Simulation summary

When NiWO4 in P2/c is calculated with r2SCAN+U, the density is 7.91 g/cm³ and the energy above competing phases is -62 meV/atom.
When YSn3Sb4 in Pm-3m, #221 is calculated with GGA-PBE, the density is 6.39 g/cm³, the energy above competing phases is 86 meV/atom, the cohesive energy is 3.27 eV/atom and the states at Fermi level is 0.60 per eV per atom.
When AuAgLi2 in Fm-3m, #225 is calculated with GGA-PBEsol, the density is 9.093 g/cm³, the mean distance to the nearest neighbour is 2.664 Å, the lattice constant a is 6.152 Å and the mean distance from the Li site to its 8 nearest neighbours is 2.664 Å.
We ran r2SCAN+U on Au2CrF7 in C2/m, #12 and found that its density is 5.89 g/cm³ and its energy above competing phases is 69 meV/atom.